| Formula | Symmetry | Case | Method | Remark | Result |
|---|---|---|---|---|---|
| AcSF | P4/nmm | interstitial S, in the growth that favours it most | r2SCAN with HSE06 band edges | further charges may be stable | energy of formation for net charge +2 with the electron chemical potential at the VBM 0.45 eV; energy of formation for net charge +1 with the electron chemical potential at the VBM 1.38 eV; energy of formation for net charge 0 with the electron chemical potential at the VBM 2.28 eV; energy of formation for net charge -1 with the electron chemical potential at the VBM 5.92 eV |
| β-Ga$_{2}$O$_{3}$ | - | interstitial Li atom neighboring a C substitutional on O | HSE | the host may rearrange around C_O–Li_i(+3) | metastable (3+/2+) CTL above the VBM 2.19 eV; metastable (3+/2+) CTL below the CBM 1.99 eV |
| ZnSc$_{2}$S$_{4}$ | Pnma | - | r²SCAN | - | elastic tensor component C$_{11}$ 123 GPa; elastic tensor component C$_{12}$ 49.9 GPa; elastic tensor component C$_{13}$ 54.7 GPa; elastic tensor component C$_{22}$ 124 GPa; elastic tensor component C$_{23}$ 51.2 GPa; elastic tensor component C$_{33}$ 147 GPa |
| LaVO4 | P21/c | - | r²SCAN | - | magnetization M 0.0 μB per atom |
| BiNiSe | Pmn2$_{1}$ | - | HSE | - | size of the largest magnetic moment inside any nickel atomic sphere 1.04 μB |
| SrGaPO | P6$_{3}$mc | 600 K | r²SCAN | - | lattice thermal conductivity along the a axis 5.7 W/(m·K); lattice thermal conductivity κ$_{l}$ in the b direction 5.7 W/(m·K); κ$_{L}$ along c 3.4 W/(m·K) |
| Ag12GaAl3 | P4/mmm | - | r²SCAN | - | ΔH$_{f}$ 0.0 eV per atom |
| CaCu$_{2}$SiS$_{4}$ | I-42m | - | r²SCAN | signs depend on the cell's orientation | EO coefficient r41 1.88 pm/V; EO coefficient r63 0.93 pm/V |
| In$_{2}$SnTe | I-42d | - | r2SCAN+rVV10 | may be too low, without LO-TO splitting | upper limit of the phonon spectrum 199 1/cm |
| La3NiSn2 | Pnma | - | r²SCAN | - | d$_{NN}$(Ni–Sn) 2.75 Å; d$_{NN}$(La–Ni) 3.04 Å |
| Tl4Ti3S14 | C2/c | - | a fit to the RPA's screening (on r2SCAN's bands) | - | range-separation parameter of the model dielectric function 1.24 Å⁻¹ |
| V$_{2}$IrSi$_{2}$ | P4/mbm | 193Ir Mössbauer spectrum | r²SCAN | - | isomeric shift of iridium referred to Ir metal 0.27 mm/s |
| SnSbSe$_{3}$ | R3m | - | r2SCAN+rVV10 | - | plasma energy ħω_p 3.05 eV; v$_{F}$,rms 4.05 ×10⁵ m/s; λ × ρ$_{0}$ 22.1 ×10⁻¹⁶ Ω m²; lowest free-carrier plasma energy 2.97 eV; maximum Drude plasma frequency 3.09 eV; ρλ product along the best axis 21.3 ×10⁻¹⁶ Ω m² |
| YScIn$_{2}$N$_{4}$ | C2/m | +2.4% (001) biaxial strain | GGA-PBEsol | without LO-TO splitting | highest phonon wavenumber at q = 0 (without LO–TO splitting) 584 1/cm |
| Er(OH)Se | Pnma | - | r2SCAN+rVV10 | - | mass per unit volume 6.89 g cm⁻³; energy above the lowest-energy combination of other phases -3 meV atom⁻¹ |
| SmRu$_{2}$Si$_{2}$ | I4/mmm | - | r²SCAN | - | lightness in the CIE L*a*b* color space 74; a* -4; CIELAB b* 10; CIELAB chroma 10 |
| PdPt$_{6}$Cu$_{5}$ | P2/m | - | r²SCAN | - | Pd 4d orbital occupancy per atom 9.2; palladium 4d band centre (filled states only, Fermi level at zero) -3.16 eV; Pt 5d orbital occupancy per atom 9.1; platinum 5d band centre (filled states only, Fermi level at zero) -3.05 eV; Cu 3d orbital occupancy per atom 9.7; copper 3d band centre (filled states only, Fermi level at zero) -2.35 eV |
| Na$_{2}$LiNpI$_{6}$ | R3 | - | r2SCAN+U | - | magnitude of the Np spin magnetic moment with spin-orbit coupling 3.74 μB; total spin magnetization with SOC 3.89 μB per formula unit |
| V$_{4}$AlB$_{5}$ | Amm2 | at a pressure of 3 GPa | r²SCAN | - | volume 9 Å³/atom |
| CrPd$_{2}$Au$_{6}$ | C2/m | - | r²SCAN | - | resistivity–mean free path product along the worst axis 20.8 ×10⁻¹⁶ Ω m² |
| MgTaRhIr | I-4m2 | - | r²SCAN | - | bulk modulus K 223 GPa |
| Na$_{4}$Ce$_{3}$MnS$_{8}$ | R-3m | - | r²SCAN | - | Ce 5d orbital occupancy per atom 1.9; Ce 4f orbital occupancy per atom 1.1; cerium 4f band centre (filled states only, Fermi level at zero) -0.74 eV; Mn 3d orbital occupancy per atom 5.3; manganese 3d band centre (filled states only, Fermi level at zero) -3.18 eV; S 3p orbital occupancy per atom 4.8 |
| Ca$_{2}$RhIn$_{8}$ | P4/mmm | - | r²SCAN | - | reflectance (λ = 450 nm) 72 %; reflectance (λ = 550 nm) 77 %; reflectance (λ = 633 nm) 75 %; reflectance (λ = 650 nm) 75 % |
| Sr$_{2}$FeWO$_{6}$ | P2$_{1}$/c | - | HSE | - | theoretical band-gap energy 2.0 eV |